Crystal	Space group	System	Functional	Remark	Result	experiment
Y2Zr3Si4	P21/c	-	r2SCAN meta-GGA	-	Re(ε) at 633 nm 5.3; ε2 at 633 nm 16	-
Sc3Mn2RhSi3	Amm2	-	r2SCAN meta-GGA	-	scandium 3d occupation number per atom 1.9; mean energy of the filled scandium 3d states measured from the Fermi level -2.18 eV; manganese 3d occupation number per atom 5.6; mean energy of the filled manganese 3d states measured from the Fermi level -3.15 eV; rhodium 4d occupation number per atom 8.4; mean energy of the filled rhodium 4d states measured from the Fermi level -3.02 eV	-
Ba2SrFe2TiO8	P4/mmm	(101) slab	r²SCAN+U	may be polar	E_surf 1.2 J/m2	-
Bi2IrS4Br	C2/m	-	r²SCAN+rVV10	-	mdh* 0.56 m_0; effective density of states in the valence band at 300 K 1.1e+19 cm⁻³; energy offset between the first and second valence bands 0.78 eV	-
copper germanium sulphide	Imm2	electron carriers	HSE06 + SOC	-	absolute Seebeck coefficient S(T = 300 K) at doping level N = 1e+18 cm⁻³ -451 μV K⁻¹; absolute Seebeck coefficient S(T = 300 K) at doping level N = 1e+19 cm⁻³ -258 μV K⁻¹; absolute Seebeck coefficient S(T = 300 K) at doping level N = 1e+20 cm⁻³ -104 μV K⁻¹; absolute Seebeck coefficient S(T = 300 K) at doping level N = 1e+21 cm⁻³ -31 μV K⁻¹	-
TiPtSSe3	P3m1	-	r²SCAN+rVV10	without LO-TO splitting	highest optical phonon frequency at Γ 328 1/cm	-
Sc2I3Cl	C2/m	-	r²SCAN+rVV10	-	energy above the convex hull 26 meV atom⁻¹; E_coh 3.88 eV/atom; ρ_calc 4.47 g/cm^3; formation enthalpy with spin-orbit coupling -1.516 eV/atom	-
TiCuBi	Pmma	-	r²SCAN+rVV10	-	Re(ε) at 633 nm 3.2; ε2 at 633 nm 20	-
C2H8AuBrN4S2	C2/c	-	r²SCAN+rVV10	-	N–H nearest-neighbor distance 1.01 Å; C–N nearest-neighbor distance 1.33 Å; C–S nearest-neighbor distance 1.72 Å; Au–S nearest-neighbor distance 2.30 Å; H–Br nearest-neighbor distance 2.41 Å	-
KHg2-type SrAl2	-	-	DFT (PBEsol)	-	bulk resistivity at room temperature 28 μΩ-cm	-
Gd2Ti2O7	Fd-3m	-	HSE06 hybrid DFT	-	calculated smallest direct band-gap energy Eg,dir 4.50 eV	band gap = 3.5 eV (cubic pyrochlore)
TlCr5S8	C2/m	-	r2SCAN meta-GGA	-	single-crystal elastic constant C44 38.7 GPa; single-crystal elastic constant C55 35.3 GPa; single-crystal elastic constant C66 39.8 GPa; single-crystal elastic constant C15 5.1 GPa; single-crystal elastic constant C25 8.3 GPa; single-crystal elastic constant C35 15.8 GPa	-
Ba3Al4O9	P-1	native O interstitial	r²SCAN with HSE06 band edges	further charges may be stable	trap level Et − Ev (0/2-) 2.67 eV; trap depth Ec − Et (0/2-) 2.75 eV	-
a-HfSiO4	-	interstitial Al atom	HSE06 hybrid DFT	this method failed its lab check; a learned potential made the glass	σ of ε(+3/+2) − E_VBM over sites 0.40 eV; σ of ε(+2/+1) − E_VBM over sites 0.31 eV; σ of ε(+3/+1) − E_VBM over sites 0.27 eV	-
Fe3Al2Si3	P-1	at 600 K	r2SCAN meta-GGA	-	lattice component of thermal conductivity (κl) 5.6 W/m-K; isotopically pure κph 5.6 W/m-K; phonon thermal conductivity κph in grains of size 100 nm 4.4 W/m-K; phonon thermal diffusivity 1.7 mm²/s; isochoric volumetric heat capacity 3.29 MJ/(m³ K); heat-capacity-weighted anharmonic linewidth-to-frequency ratio in percent 1.7	-
Mg30ZnAlO32	P4/mmm	-	r2SCAN meta-GGA	-	average volume per atom 9 Å³/atom	-